r2SCAN meta-GGA predicts that TlPuO3(SeO3) [P1, #1] has a nearest-neighbour Se–O distance of 1.71 angstrom, a nearest-neighbour Pu–O distance of 1.78 angstrom and a nearest-neighbour Tl–O distance of 2.59 angstrom.
r2SCAN meta-GGA predicts that zinc indium rhodium oxide (ZnInRhO4) [Imma, #74] has a static k value of 11.
PET-OMAD-S (machine-learned potential) gives rubidium thallium tin chloride (RbTlSn2Cl6) [R3, #146] a G_H of 2.25 GPa, an E_Hill of 6.37 GPa, an elastic stiffness constant C11 of 21.11 GPa, an elastic stiffness constant C12 of 17.62 GPa, an elastic stiffness constant C13 of 11.86 GPa and an elastic stiffness constant C33 of 10.26 GPa.
PBEsol+DMFT predicts that cobalt iridium silicide (Co3Ir2Si5) [C2/m, #12] has a largest persistent d-electron local moment in the paramagnet of 0.209 Bohr magnetons, a maximum short-time (τ = 0) d-shell moment of 1.361 Bohr magnetons and a ratio of the quasiparticle effective mass to the band mass of 1.226.
r2SCAN meta-GGA predicts that the Hf-Co-Ru compound Hf4Co3Ru [I4/mmm, #139] has an elastic shear modulus of 84.0 GPa, a Young's modulus of 215 GPa, a ν of 0.28, a theoretical density of 12.7 g/cm^3, a bulk modulus (K) of 163 GPa and an elastic anisotropy (universal index) of 0.01.
DFT (PBEsol) predicts that Ba2CoB2O6 [R-3m, #166] ((0001)-plane biaxial strain: +1.2%) has a spin polarization P close to the Fermi level of -99.91 %, a largest atomic spin magnetic moment of 2.578 Bohr magnetons, an E_strained − E_unstrained of 2.983 meV per atom and a mean in-plane normal stress in the tension-positive convention of 3.541 GPa.
r2SCAN+rVV10 predicts that a-Sb32S68 (at.%) has a density (d) of 3.766 g/cm^3 and an average nearest-neighbor bond length of 2.446 angstrom.
r2SCAN meta-GGA predicts that La4Mg5Co2 [P2/m] has a La 5d projected DOS at the Fermi level (states/eV per La atom) of 0.99, a La 4f projected DOS at the Fermi level (states/eV per La atom) of 0.092 and a Co 3d projected DOS at the Fermi level (states/eV per Co atom) of 0.62.
r2SCAN meta-GGA predicts that SrMo2O4(AsO4)2 [P21/c, #14] (at T = 300 K) has a phonon frequency below which 50% of the heat is carried of 61 1/cm and a phonon frequency below which 90% of the heat is carried of 305 1/cm.
r2SCAN meta-GGA predicts that SmCoGe2 [Cmcm] has a one-dimensional r.m.s. amplitude of vibration of samarium atoms at 298 K of 0.078 angstrom, a one-dimensional r.m.s. amplitude of vibration of cobalt atoms at 298 K of 0.080 angstrom and a one-dimensional r.m.s. amplitude of vibration of germanium atoms at 298 K of 0.083 angstrom.
HSE06 hybrid DFT predicts that cesium thallium iridium chloride (Cs2TlIrCl6) [Fm-3m, #225] has an a-axis length of 10.81 angstrom, a theoretical density of 4.602 g/cm^3 and a mean NN distance of 2.723 angstrom.
HSE06+BSE predicts that Kr [Fm-3m] (+2% biaxial strain in the (111) plane) has a binding energy of the lowest Q = 0 exciton of 2.062 eV, an excitation energy of the lowest-lying bright excitonic state of 6.555 eV and an index of refraction at 589 nm (excitons included) of 1.469. Experimentally, unstrained Kr (solid, Fm-3m) has an exciton binding energy of 1.5 eV (single crystal, n=1 Frenkel exciton) and a refractive index of 1.367 (at 589 nm, 67 K).
r2SCAN+U gives barium yttrium titanium oxide (Ba3YTi2O8) [P-1, #2] a ⟨V_Bader⟩(Ba) of 23.2 Å³, a ⟨V_Bader⟩(Y) of 11.9 Å³, a ⟨V_Bader⟩(Ti) of 9.4 Å³ and a ⟨V_Bader⟩(O) of 14.5 Å³.
r2SCAN+U predicts that HTB-FeF3 [Cmcm] has an isochoric specific heat capacity (298 K) of 0.732 J/(g K).
vdW-DF-cx predicts that MgTlO6Br [P312] has a V/N of 12 A^3/atom.
r2SCAN meta-GGA gives Al2NP [R3m, #160] ((0001)-plane biaxial strain: -1.5%) an E_strained − E_unstrained of 5.804 meV per atom and a mean in-plane normal stress in the tension-positive convention of -4.141 GPa.
r2SCAN meta-GGA predicts that a (100) film of HfZrMo (about 8 Å thick) has a calculated band gap of 0.0 eV.
r2SCAN meta-GGA predicts that the Y-Co-Ga compound Y3Co7Ga2 [R-3m, #166] has a total magnetic moment per atom of 0.0 μB/atom.
PBEsol+DMFT gives molybdenum mercury indium fluoride (MoHgInF6) [P312, #149] (with the lattice vectors of MoZnInF6) a largest persistent d-electron local moment in the paramagnet of 2.855 Bohr magnetons and a maximum short-time (τ = 0) d-shell moment of 2.955 Bohr magnetons.
r2SCAN meta-GGA gives Ca2Ni3P4 [P-4m2] a 400–700 nm absorption cross section per volume of a sphere in water in the small-particle limit of 17 μm²/μm³ and a 700–1350 nm absorption cross section per volume of a sphere in water in the small-particle limit of 12 μm²/μm³.
r2SCAN+U predicts that Tl2GaPuBr6 [P21/c] has a 6s orbital population per Tl atom (occupied states) of 2.0, a mean energy of the filled thallium 6s states measured from the valence band edge of -4.02 eV, a 6p orbital population per Tl atom (occupied states) of 0.7, a 4s orbital population per Ga atom (occupied states) of 1.9, a mean energy of the filled gallium 4s states measured from the valence band edge of -3.13 eV and a 4p orbital population per Ga atom (occupied states) of 0.9.
r2SCAN with hybrid band edges predicts that a-AlSmO3/4H-SiC (remark: a learned potential made the glass; 4f levels left out) has a valence band offset (4H-SiC relative to AlSmO3) of 2.36 eV.
r2SCAN meta-GGA gives the Sc-Rh-Al compound Sc4Rh5Al [P4/mmm, #123] a width of the hyperbolic region of 0.00 eV and an interband ε_2 averaged over 800–2500 nm of 48.
r2SCAN meta-GGA gives type-V clathrate Si [P63/mmc, #194] a calculated band gap of 1.5 eV. In the lab, Si (phase not stated) shows a band gap of 1.1 eV (indirect, bulk).
r2SCAN meta-GGA gives Ba2SrIn3 [Cmmm] a 11 component of the elastic stiffness tensor in Voigt notation of 54.2 GPa, a 12 component of the elastic stiffness tensor in Voigt notation of 4.1 GPa, a 13 component of the elastic stiffness tensor in Voigt notation of 22.5 GPa, a 22 component of the elastic stiffness tensor in Voigt notation of 54.9 GPa and a 23 component of the elastic stiffness tensor in Voigt notation of 20.1 GPa.
r2SCAN meta-GGA gives the Ti-V-Mo-Rh compound TiVMoRh [P4mm, #99] an EFG V_zz (Rh) of -7.20 ×10²¹ V/m² and a Rh-site field-gradient asymmetry parameter of 0.00.
r2SCAN meta-GGA gives the (001) surface plane of Ca-Ir-Zn compound Ca3Ir3Zn [Cmcm, #63] (top layer Ca, then Ir) an electron work function of 2.8 eV.
r2SCAN meta-GGA predicts that the Ag-Au-In compound Ag7Au3In2 [Cmmm, #65] has a resistivity–mean free path product along the worst axis of 12.5 ×10⁻¹⁶ Ω m².
PBE0-1/3 predicts that a neutral missing W atom in double perovskite Ca2CoWO6 (40-atom supercell) has a calculated largest gap near E_F of 3.083 eV, a calculated HOMO-LUMO energy gap ΔE_HL of 3.083 eV, a total spin moment per cell of 14 Bohr magnetons and a largest atomic spin magnetic moment of 3.090 Bohr magnetons.
r2SCAN+rVV10 predicts that CuPdF5 [C2/c] has a nearest-neighbour Cu–F distance of 1.85 angstrom and a nearest-neighbour Pd–F distance of 1.95 angstrom.
r2SCAN meta-GGA predicts that manganese cobalt aluminum boride (MnCoAlB2) [Amm2, #38] has a 3d orbital population per Mn atom (occupied states) of 5.9, an occupied Mn 3d band centre relative to E_F of -2.58 eV, a 3d orbital population per Co atom (occupied states) of 7.9, an occupied Co 3d band centre relative to E_F of -2.42 eV, a 3p orbital population per Al atom (occupied states) of 2.2 and an occupied Al 3p band centre relative to E_F of -4.77 eV.
r2SCAN+rVV10 gives β-SeO2 [Pmc21] (at 300 K) a phonon frequency below which 90% of the heat is carried of 550 1/cm.